DFT results

hexagonal CsMgCl3 (P63/mmc)
functional: PBEsol
volume of the conventional unit cell: 275.6 Å³
number of atoms in the cell: 10